Ba6Ge25 (barium germanide) (#213) by r2SCANh (remark: perhaps far from converged in the k-mesh) -> ΘD 244 K [measured: Debye temperature = 240 K (type-IX clathrate, heat capacity)]
cubic Y2O3 by HSE06+D3 -> ΘD 497 K [measured: Debye temperature = 465 K (cubic, single crystal)]